Computed values

With r²SCAN, we obtain for MgMn3Ni3Rh [R-3m, #166] an incompressibility of 153 GPa.
Calculations on H(i)^{×} in ordered HfSe1.25Te0.75 [Pm, #6] (24-atom supercell, elemental reference states) with rVV10 yield a defect formation enthalpy ΔHf of 0.87 eV.
Calculations on Y2AuSi [Amm2, #38] with r²SCAN yield a ΔEf of -0.92 eV/atom.
Calculations on Mo2RhB2 [Immm] with r²SCAN yield a worst-axis ρ0λ of 18.1 ×10⁻¹⁶ Ω m².
Calculations on V(Cl) in rubidium hexachloroplatinate [Fm-3m, #225] with HSE yield a trap level Et − Ev (+/0) of 1.03 eV, a trap depth Ec − Et (+/0) of 2.12 eV, a trap level Et − Ev (0/−) of 2.99 eV and a trap depth Ec − Et (0/−) of 0.16 eV.
Calculations on an ErSi/Si(001) Schottky contact, with F segregated at the interface with r2SCAN with HSE06 band edges (remark: this method failed its lab check; 4f levels left out) yield a Schottky barrier height for electrons of 0.42 eV and a Schottky barrier height for holes of 0.70 eV.
Calculations on F on Se's site in WMoSe4 [P-6m2] (site 2i at 2/3 1/3 0.37, in the growth that favours it most) with r2SCAN+rVV10 with HSE06 band edges yield a defect formation energy with EF halfway between the VBM and CBM of 1.66 eV.
Calculations on Y12Co6Ag [Im-3, #204] with r²SCAN yield a NN Co–Co separation of 2.16 Å, a shortest Y–Co distance of 2.70 Å and a shortest Y–Ag distance of 3.48 Å.
With r²SCAN, we obtain for Al2CS [P-4m2, #115] a number of 3p electrons per aluminum atom in filled states of 1.5, a number of 2p electrons per carbon atom in filled states of 3.9, an occupied C 2p band centre relative to the VBM of -1.74 eV, a number of 3p electrons per sulfur atom in filled states of 4.7 and an occupied S 3p band centre relative to the VBM of -3.74 eV.
Calculations on a-AsSe (atomic ratio As:Se = 23:77) with r2SCAN+rVV10 (remark: a learned potential made the glass) yield a mass density ρm of 4.33 g/cm³.
Calculations on AgRuO3 [R-3, #148] with r²SCAN yield a spin-wave velocity along the slowest direction of 11 km s⁻¹.
With r2SCAN with HSE06 band edges, we obtain for a CuS2/GaN(0001) Schottky contact (remark: this method failed its lab check) a Schottky barrier height for electrons of 0.66 eV and a Schottky barrier height for holes of 2.49 eV.
Calculations on Cu2SnSiP4 [Fmm2, #42] with PET-OMAD-S (machine-learned potential) yield a ΔE relative to the I-4 configuration of -8.853 meV per atom.
With r²SCAN, we obtain for the (112) face of Sr2Mn2CuAs2O2 [I-4m2, #119] a surface energy σ of 1.18 J m-2.
Calculations on Pd5Cu2Ag2 [P-1] with r²SCAN yield a principal component of the electric field gradient at the copper site of -0.38 ×10²¹ V/m², an asymmetry parameter of the electric field gradient at Cu of 0.79, an unsigned quadrupole coupling constant (QCC) of Cu of 2.00 MHz, a max. NQR freq. (Cu) of 1.10 MHz, a principal component of the electric field gradient at the silver site of 2.10 ×10²¹ V/m² and an asymmetry parameter of the electric field gradient at Ag of 0.63.
Calculations on the (001) face of Ag3SeF8 [C222, #21] (outermost layer AgF2, subsurface Ag and, on the other side, outermost layer Ag, subsurface 2 F) with r²SCAN yield an average tensile surface stress (τ11 + τ22)/2 of -0.4 N/m.
With r2SCAN+U, we obtain for Ce7O12 [R-3, #148] a 400–700 nm absorption cross section per volume of a sphere in water in the small-particle limit of 0.44 μm²/μm³ and a 700–1350 nm absorption cross section per volume of a sphere in water in the small-particle limit of 0.64 μm²/μm³.
Calculations on AgCuIn2Te4 [I-42m, #121] with r2SCAN + spin-orbit coupling (remark: The undoped crystal's own electrons and holes change the coefficient by 10 μV/K or more up to 10¹⁸ per cm³ at 300 K, up to 10¹⁹ at 600 K and up to 10²⁰ at 900 K, and the second set's often at heavier doping and lower temperature too. Those values, of which some even have their sign reversed, hang on the gap, and on giving electrons and holes the same relaxation time. r2SCAN usually makes a gap too narrow. HSE06 gives these bands a gap of 0.52 eV) yield a 300 K conductivity-to-relaxation-time ratio (undoped) of 0.12 ×10¹⁸ per Ω m s, a 600 K conductivity-to-relaxation-time ratio (undoped) of 0.70 ×10¹⁸ per Ω m s and a 900 K conductivity-to-relaxation-time ratio (undoped) of 2.0 ×10¹⁸ per Ω m s.
With r²SCAN, we obtain for Y3Mg3IrCuAu [P-6, #174] a shear modulus G of 24.3 GPa, an E of 65.8 GPa, a Poisson ratio (ν) of 0.35, a crystallographic density Dx of 6.80 g/cm³, a hydrostatic bulk modulus of 74.7 GPa and an A^U of 0.62.
With r²SCAN, we obtain for Cs2Bi2MnS5 [Pnma, #62] a mean combined spin moment of each Mn atom and the polarization it induces of 4.91 μB.
Calculations on Nb3Mo3Al2 [R32, #155] with r²SCAN yield a DOS(EF) of 0.94 per eV per atom.
With HSE, we obtain for AlBN2 [P-4m2, #115] a calculated VBM–CBM gap of 4.40 eV.
With HISS+SOC, we obtain for vanadium on the Ta site (site 2 of 2) in orthorhombic tantalum(V) nitride (1 out of 18) a calculated maximum gap around the Fermi energy of 2.743 eV and a calculated energy gap between occupied and unoccupied states of 2.743 eV.
With HSE, we obtain for Cu3Ni3Se8 [R-3m, #166] a maximum absolute local magnetic moment on Ni (atomic-sphere integration) of 1.01 μB, a maximum absolute local magnetic moment on Cu (atomic-sphere integration) of 0.16 μB and a maximum absolute local magnetic moment on Se (atomic-sphere integration) of 0.14 μB.